First-principles data

## Li4PbO4 in Cmcm
DFT-r2SCAN results
unit cell volume: 390.6 Å³
number of atoms in the cell: 36
volume per atom: 10.85 Å³